Simulation summary

Crystal & Space group & Theory & Unit cell volume [Å³] & Number of atoms in the cell \\
\hline
SrCaNI & P-6m2 & HSE06 & 198.7 & 8 \\